| Formula | Symmetry | Theory | Remark | Net magnetic moment per formula unit [μB] |
|---|---|---|---|---|
| NdAl2C2 | P-3m1, no. 164 | r2SCAN | 4f moments left out | 0.00 |
| Hg2Zn3Te5 | C2 | r2SCAN+rVV10 | - | 0.00 |